RhPtSi (rhodium platinum silicide) (F-43m) by DFT (r2SCAN) => unscreened free-carrier plasma energy ħω_p 7.15 eV, lowest plasmon energy 22.27 eV, −ε_1/ε_2 at 633 nm 0.20, solar absorptance of an opaque sample 35 %, visible light transmission (VLT) through a 10 nm film 23 %, average interband ε₂ between 800 and 2500 nm 16
intermetallic TiMoRe (Cmcm) by DFT (r2SCAN) => unscreened free-carrier plasma energy ħω_p 5.81 eV, lowest of the three principal unscreened plasma energies 4.46 eV, lowest plasmon energy 12.83 eV, solar absorptance of an opaque sample 40 %, visible light transmission (VLT) through a 10 nm film 15 %, hyperbolic bandwidth 0.00 eV
Hf3Pd2PtAl3 (P-6) by DFT (r2SCAN) => unscreened free-carrier plasma energy ħω_p 1.97 eV, lowest of the three principal unscreened plasma energies 1.43 eV, lowest plasmon energy 17.63 eV, solar absorptance of an opaque sample 44 %, visible light transmission (VLT) through a 10 nm film 18 %, hyperbolic bandwidth 0.00 eV
DyNi10Si2 (P4/nmm) by DFT (r2SCAN) => unscreened free-carrier plasma energy ħω_p 2.48 eV, lowest of the three principal unscreened plasma energies 2.12 eV, lowest plasmon energy 15.79 eV, −ε_1/ε_2 at 633 nm 0.23, solar absorptance of an opaque sample 36 %, visible light transmission (VLT) through a 10 nm film 20 %